Calculated properties

With PET-OMat-S (machine-learned potential), we obtain for Ni$_2$MnPt$_2$Fe$_2$ in C2/m, #12 a volume of the conventional unit cell of 167.3 Å³ and a number of atoms in the cell of 14.

Calculations on VSiC2 in P3m1 with DFT-PBEsol yield a conventional cell volume (12 atoms) of 129.7 Å³.

Calculations on Sn$_3$TiO$_8$ in Immm, #71 with DFT-HSE06 yield a unit cell volume of 278.4 Å³, a number of formula units Z of 2 and a volume per atom of 11.60 Å³.

With PET-OMat-S (machine-learned potential), we obtain for Ni$_5$IrWTa in Amm2, #38 a unit cell volume (Z = 2) of 202.2 Å³ and a volume per atom of 12.64 Å³.

Calculations on ordered ScSb$_{0.2}$P$_{0.8}$ in Immm, #71 with DFT-PBEsol yield a volume of the conventional unit cell (20 atoms) of 386.3 Å³.

With DFT (LDA), we obtain for Cd$_2$GeSiAs$_4$ in I-42m, #121 a unit-cell volume of 383.6 Å³ and a number of formula units Z of 2.

Calculations on Ni$_2$CaSiAs in I4mm, #107 with DFT-PBEsol yield a unit cell volume of 153.1 Å³, a number of formula units Z of 2 and a volume per atom of 15.31 Å³.

With DFT-r2SCAN, we obtain for CoFeTi$_2$Si in P1, #1 a conventional cell volume (25 atoms) of 327.5 Å³.

With mBEEF, we obtain for Al$_7$GaSr$_2$ in P-4m2, #115 a unit cell volume of 220.6 Å³ and a number of formula units Z of 1.

Calculations on SnKP in R3m, #160 with DFT (LDA) yield a conventional cell volume (hexagonal axes) of 251.2 Å³ and a number of atoms in the cell of 9.

With DFT-r2SCAN, we obtain for AlCdSrF$_7$ in Cmce, #64 a volume of the unit cell of 1003 Å³ and a number of formula units Z of 8.

Calculations on Mo$_3$Ti$_4$Nb$_2$ in P-3m1, #164 with SevenNet-l3i5 (machine-learned potential) yield a unit cell volume (Z = 1) of 147.8 Å³.

With DFT (LDA), we obtain for ordered TaGe$_{0.5}$Si$_{1.5}$ in P4mm, #99 a unit cell volume of 87.54 Å³ and a number of atoms in the cell of 6.

Calculations on Ni$_2$Rb$_3$CsO$_4$ in Amm2, #38 with r2SCAN+rVV10 yield a cell volume V of 458.6 Å³ and a number of formula units Z of 2.

Calculations on BiSbSTe$_2$ in R3m, #160 with PBE+D3(BJ) yield a volume of the unit cell (hexagonal axes) of 439.0 Å³ and a number of atoms in the cell of 15.

With PBEsol+D3(BJ), we obtain for ordered Mg$_{0.25}$Hg$_{0.25}$Zn$_{0.5}$O in P3m1, #156 a conventional cell volume of 101.8 Å³, a number of atoms in the cell of 8 and a volume per atom of 12.73 Å³.

With DFT-r2SCAN, we obtain for Eu1 N1 O2 Ta1 in P4/mbm a volume of the unit cell (10 atoms) of 127.5 Å³.

With DFT-r2SCAN, we obtain for In2Ga3As4Sb in I-4m2 a conventional cell volume of 523.1 Å³ and a number of formula units Z of 2.

Calculations on AmBa$_2$NaO$_6$ in Fm-3m, #225 with DFT-r2SCAN yield a volume of the conventional unit cell (40 atoms) of 610.4 Å³.

Calculations on Pd$_2$Ta in Immm, #71 with SevenNet-l3i5 (machine-learned potential) yield a unit cell volume (6 atoms) of 95.87 Å³.

Calculations on VZrN$_2$ in P-3m1, #164 with RPBE (remark: doubtful) yield a volume of the conventional unit cell of 44.16 Å³ and a number of atoms in the cell of 4.

With PET-MAD-S 1.6 (machine-learned potential), we obtain for Al$_2$Ga$_2$Sr$_2$TeS$_7$ in Cm, #8 a conventional cell volume of 694.0 Å³, a number of formula units Z of 2 and a volume per atom of 24.79 Å³.

Calculations on Al$_2$ZrGe in P4/mmm, #123 with DFT-r2SCAN yield a unit cell volume of 69.32 Å³ and a number of formula units Z of 1.

Calculations on A15 SnV$_3$ with SCAN yield a unit cell volume of 119.0 Å³, a number of formula units Z of 2 and a volume per atom of 14.88 Å³.

Calculations on Ni$_3$Ba$_4$O$_9$ in P312, #149 with r2SCAN+U yield a unit cell volume (Z = 1) of 231.5 Å³ and a volume per atom of 14.47 Å³.

With DFT-PBEsol, we obtain for AgPd in Fd-3m, #227 a unit cell volume (Z = 16) of 495.2 Å³.

Calculations on NaCuHgSnS4 in I-4 with PBE0 yield a unit cell volume (Z = 2) of 383.9 Å³ and a volume per atom of 23.99 Å³.

Calculations on NiCoAs$_2$ in P-3m1, #164 with MACE-MPA-0 (machine-learned potential) yield a cell volume (4 atoms) of 56.79 Å³.

With AM05, we obtain for ZnCd$_3$Te$_3$Se in Amm2, #38 a volume of the unit cell of 497.7 Å³ and a number of formula units Z of 2.

Calculations on Cd$_2$Nb$_3$ in Fmmm, #69 with DFT-PBEsol yield a unit cell volume of 373.3 Å³ and a number of atoms in the cell of 20.

Calculations on CoMo$_3$ in Cmmm, #65 with DFT-PBEsol yield a unit cell volume of 111.9 Å³, a number of formula units Z of 2 and a volume per atom of 13.98 Å³.

Calculations on Ba2HfTiS6 in P4mm with TM yield a unit cell volume of 233.4 Å³ and a number of formula units Z of 1.